DFT results

At the r2SCAN level, Eu$_{2}$ClF$_{3}$ (P$\bar{4}$m2) shows a total spin moment per formula unit of 14.00 μB.
According to r²SCAN+D4, Ge$_{2}$Si$_{5}$H$_{2}$ (Pm) has a total spin moment of 0.00 μB/formula unit.
At the r²SCAN0 level, K$_{2}$Hf$_{3}$O$_{8}$ (P2$_{1}$/m) shows a magnetic moment of 0.00 μB/formula unit.
At the r2SCAN level, Hg$_{3}$Cu$_{2}$Ni$_{2}$Ti$_{4}$ (I4/mmm) (remark: the magnetic order is undecided) shows a total spin moment of 0.00 μB/formula unit.
At the r2SCAN level, NiKRbP$_{2}$ (Cmcm) shows a total magnetic moment per formula unit of 0.00 μB.
At the r²SCAN+rVV10 level, YNaTe$_{2}$ (R$\bar{3}$m) shows a magnetic moment of 0.00 μB per formula unit.
According to r2SCAN, Eu$_{2}$MoO$_{8}$As (I$\bar{4}$) has a total spin moment of 13.00 μB per formula unit.
At the PBE level, Tl$_{4}$Ho$_{5}$ (P6$_{3}$/mcm) (remark: 4f moments left out) shows a magnetic moment per formula unit of 0.00 μB.
At the r²SCAN+rVV10 level, PdHgF$_{6}$ (R$\bar{3}$) shows a total spin moment per formula unit of 0.00 μB.
At the r2SCAN level, Ta$_{4}$Ba$_{3}$KO$_{12}$ (Im$\bar{3}$m) shows a net moment of 0.00 μB per formula unit.
According to PBEsol+SOC, ZnCoCa$_{2}$O$_{2}$S$_{2}$ (P3m1) (remark: another spin order may be lower) has a magnetic moment of 3.00 μB/formula unit.
According to r2SCAN, Co$_{2}$La (P6/mmm) has a net moment per formula unit of 0.00 μB.
At the LDA level, HfVSe2Te2 (Cm) (remark: another spin order may be lower) shows a total spin moment of 1.24 μB/formula unit.
According to rSCAN, titanium(II) chloride (Fm$\bar{3}$m) (remark: another spin order may be lower) has a total magnetic moment of 2.00 μB per formula unit.
At the r2SCAN level, RbGeCl3 (R3m) shows a net magnetic moment per formula unit of 0.00 μB.
According to r2SCAN, tin(II) orthophosphate (P2$_{1}$/c) has a net magnetic moment per formula unit of 0.00 μB.